DFT results

tetragonal MnN, (001) plane strained biaxially by +2.4% / PBEsol+DMFT / largest lasting moment of a d shell in the paramagnet: 3.781 μB / largest instantaneous moment of a d shell: 3.945 μB